## TiV2C2 (#71)
r²SCAN+DMFT at 600 K with a fixed double counting results
DMFT magnetic-ion character of the band-edge states (lesser of the two edge values, 0 if there is no gap or a broad band defines it): 0.00 %
electronic heat capacity coefficient by DMFT: 4.65 mJ/(mol K²)

## La2RuC4 (#72)
PBEsol+DMFT at 600 K with a fixed double counting results
DMFT magnetic-ion character of the band-edge states (lesser of the two edge values, 0 if there is no gap or a broad band defines it): 0.00 %
electronic heat capacity coefficient by DMFT: 3.185 mJ/(mol K²)